At the hybrid DFT (HSE06) level, V_O in amorphous O66.67Zr33.33 (site average) (remark: this method failed its lab check; a learned potential made the glass; the carrier often lies away from the defect) shows a transition level above valence band (0/-2) of 4.70 eV, a transition level below conduction band (0/-2) of 0.51 eV, a transition level above valence band (+1/-2) of 4.58 eV and a transition level below conduction band (+1/-2) of 0.63 eV.
At the hybrid DFT (HSE06) level, Sr_Ag in kesterite Ag2ZnSnTe4 (2c site (0, 0.5, 0.25)) shows a transition level above valence band (+1/0) of 0.87 eV and a transition level below conduction band (+1/0) of 0.01 eV.
According to hybrid DFT (HSE06), S_N in MgB9N (R-3m) (remark: further charges may be stable) has a transition level above valence band (+1/0) of 2.34 eV and a transition level below conduction band (+1/0) of 0.03 eV.
According to hybrid DFT (HSE06), O_i in Gd2S3-type Y2O3 (Pnma) (remark: further charges may be stable) has a transition level above valence band (0/-2) of 1.69 eV and a transition level below conduction band (0/-2) of 2.59 eV.
According to hybrid DFT (HSE06), the (Mg_Si–Al_Si) defect complex in 4H-SiC has a transition level above valence band (0/-1) of 0.65 eV, a transition level below conduction band (0/-1) of 2.49 eV, a transition level above valence band (-1/-2) of 1.03 eV, a transition level below conduction band (-1/-2) of 2.11 eV, a transition level above valence band (-2/-3) of 1.82 eV and a transition level below conduction band (-2/-3) of 1.32 eV.
At the hybrid DFT (HSE06) level, Mn_Sc in zircon-type ScAsO4 (I41/amd) shows a transition level above valence band (+1/0) of 0.80 eV, a transition level below conduction band (+1/0) of 5.20 eV, a transition level above valence band (0/-1) of 2.18 eV, a transition level below conduction band (0/-1) of 3.82 eV, a transition level above valence band (-1/-4) of 5.83 eV and a transition level below conduction band (-1/-4) of 0.17 eV.
According to hybrid DFT (HSE06), Mg_Pr in NaPrTe2 (Fd-3m) (remark: further charges may be stable; 4f levels left out) has a transition level above valence band (+1/-1) of 0.24 eV and a transition level below conduction band (+1/-1) of 1.39 eV.
At the r2SCAN with HSE06 band edges level, C_Sb in Hf2ZrPt4Sb4 (I-42m) (site multiplicity 4, Wyckoff letter e, coordinates 0 0 0.27) shows a transition level above valence band (+1/0) of 0.40 eV, a transition level below conduction band (+1/0) of 1.06 eV, a transition level above valence band (0/-1) of 0.66 eV and a transition level below conduction band (0/-1) of 0.81 eV.
At the hybrid DFT (HSE06) level, Ta_i in ordered PbZr0.5Ti0.5O3 (R3m) shows a transition level above valence band (+4/+3) of 3.11 eV and a transition level below conduction band (+4/+3) of 0.79 eV.
At the r2SCAN with HSE06 band edges level, vanadium replacing Ca in orthorhombic Ca2Ge (4c site (0.15, 0.25, 0.58)) shows a transition level above valence band (+1/0) of 0.16 eV, a transition level below conduction band (+1/0) of 0.58 eV, a transition level above valence band (0/-1) of 0.59 eV and a transition level below conduction band (0/-1) of 0.15 eV.
At the r2SCAN with HSE06 band edges level, interstitial Zn in cubic Sc2O3 (Ia-3) (remark: further charges may be stable) shows a transition level above valence band (+2/0) of 4.38 eV, a transition level below conduction band (+2/0) of 1.31 eV, a transition level above valence band (0/-2) of 5.19 eV and a transition level below conduction band (0/-2) of 0.51 eV.
According to hybrid DFT (HSE06), V_Ti in TiSn7O16 (Immm) has a transition level above valence band (-3/-4) of 2.03 eV and a transition level below conduction band (-3/-4) of 1.36 eV.
At the hybrid DFT (HSE06) level, Se_Zn in ordered ZnSe0.5S0.5 (P-4m2) (remark: further charges may be stable) shows a transition level above valence band (+2/+1) of 0.18 eV, a transition level below conduction band (+2/+1) of 2.57 eV, a transition level above valence band (+1/0) of 0.54 eV, a transition level below conduction band (+1/0) of 2.22 eV, a transition level above valence band (0/-2) of 2.07 eV and a transition level below conduction band (0/-2) of 0.69 eV.
At the hybrid DFT (HSE06) level, Hf on Si's site next to Mg on Si's site in beta-Si3N4 (P63/m) (remark: the host may rearrange around Hf_Si–Mg_Si(+1)) shows a transition level above valence band (+1/0) of 0.21 eV and a transition level below conduction band (+1/0) of 5.57 eV.
According to hybrid DFT (HSE06), Co_Be in β-BeO has a transition level above valence band (+1/0) of 1.90 eV, a transition level below conduction band (+1/0) of 7.24 eV, a transition level above valence band (0/-1) of 6.42 eV, a transition level below conduction band (0/-1) of 2.72 eV, a transition level above valence band (-1/-2) of 8.28 eV and a transition level below conduction band (-1/-2) of 0.86 eV.
According to hybrid DFT (HSE06), Mg on Ga's site in MgGa2SiN4 (I-42m) (remark: further charges may be stable) has a transition level above valence band (0/-1) of 0.51 eV and a transition level below conduction band (0/-1) of 3.68 eV.